Calculations on In2FeCl8 (C2/m) with HSE06 yield a calculated direct band gap of 3.42 eV.

Calculations on Cr4Li3O8 (R-3m) with HSE06 yield a calculated direct band gap of 2.05 eV.

With HISS, we obtain for Pb2V3O18Se5 (Pnma) (DFT+U geometry obtained with the r2SCAN functional) a calculated direct band gap of 4.97 eV.

Calculations on C9H13N5O3 (P-1) with HSE06 yield a calculated direct band gap of 4.20 eV and a calculated band-gap energy (incl. SOC) of 4.19 eV.